At the r²SCAN level, Cs4AgI3 in Cmmm (under 4 GPa pressure) shows a longest distance from Ag to its first shell of neighbours of 3.533 Å and a change in volume of -24.71 %. At the r²SCAN+D3(BJ) level, AgNCO in P21/m (under uniaxial strain of -4.5% in the [100] direction) shows a longest distance from Ag to its first shell of neighbours of 2.116 Å and a mean transverse strain of 1.141 %.